Task: estimate the r²SCAN result for WC-type molybdenum monocarbide.
Answer: ħω_p 4.23 eV, v_F,rms 6.10 ×10⁵ m/s, product of electrical resistivity ρ and carrier mean free path λ 17.2 ×10⁻¹⁶ Ω m², lowest free-carrier plasma energy 3.90 eV, maximum plasma frequency 4.39 eV and best-axis ρλ 15.9 ×10⁻¹⁶ Ω m²

Q: What does r2SCAN+rVV10 give for Cr₄GeTe₈ (space group F4̄3m, No. 216)?
A: The ħω_p is 1.72 eV, the v_F,rms is 3.43 ×10⁵ m/s, the product of electrical resistivity ρ and carrier mean free path λ is 67.6 ×10⁻¹⁶ Ω m² and the transport spin polarisation is -48 %.

Task: estimate the r²SCAN result for CsC₈ (cesium graphite) (space group P6/mmm, No. 191).
Answer: ħω_p 3.91 eV, v_F,rms 6.15 ×10⁵ m/s, product of electrical resistivity ρ and carrier mean free path λ 22.1 ×10⁻¹⁶ Ω m², lowest free-carrier plasma energy 0.95 eV, maximum plasma frequency 4.74 eV and best-axis ρλ 15.4 ×10⁻¹⁶ Ω m²
Experiment gives CsC8 (phase not stated) a plasma energy of 2 eV (single crystal, along c, approximate, effective Drude value, E parallel to c, polarized optical reflectance).

Q: What does r2SCAN+rVV10 give for CaLaSe2 (space group I41/amd)?
A: The ħω_p is 3.66 eV, the v_F,rms is 5.95 ×10⁵ m/s, the product of electrical resistivity ρ and carrier mean free path λ is 22.8 ×10⁻¹⁶ Ω m², the lowest free-carrier plasma energy is 3.06 eV, the maximum plasma frequency is 3.93 eV and the best-axis ρλ is 20.1 ×10⁻¹⁶ Ω m².